Computed values

* monoclinic RhCr2GaO6 (No. 15), ion: Cu, by: interstitial, directions: 1: HSE06 (on a learned potential's structures, which DFT didn't relax again where its forces were small, with any size correction from that potential's own relaxations, and in HSE06's lattice) (remark: here with no correction for the supercell's size) copper interstitial migration energy along the most favorable pathway (HSE06) 2.06 eV
* monoclinic NdSbO4 (No. 15): HSE06 (on a learned potential's structures, which DFT didn't relax again where its forces were small, with any size correction from that potential's own relaxations, and in HSE06's lattice) copper interstitial migration energy along the most favorable pathway (HSE06) 0.5 eV
* tetragonal Ta2SrO6 (No. 139), ion: Cu, by: interstitial, directions: 1: HSE06 (on a learned potential's structures, which DFT didn't relax again where its forces were small, with any size correction from that potential's own relaxations, and in HSE06's lattice) (remark: here with no correction for the supercell's size) copper interstitial migration energy along the most favorable pathway (HSE06) 4.23 eV
* rock-salt BaO (No. 225), ion: Cu, by: interstitial, directions: 1: a search for hops corrected in HSE06 (with a learned potential, which alone relaxed some or all structures) (remark: here with no correction for the supercell's size) copper interstitial migration energy along the most favorable pathway (HSE06) 0.469 eV